compound, space group, functional, K0 [GPa]
SrPb(OH)₂Br₂, "Cm, No. 8", r²SCAN, 29
Sr2EuSbO6, P21/c, r²SCAN, 138
AlTi₇N₈, "Fm3̄m, No. 225", r²SCAN, 293
Ti₃Ni₂Si₃Ge, "Cm, No. 8", PET-OMat-S (machine-learned potential), 149